CdO3Zn2 (Cmc21) / PBE / conventional cell volume: 331.0 Å³ / number of formula units Z: 4
Ge2IrLa2 (C2/m) / r2SCAN / cell volume (Z = 4): 486.6 Å³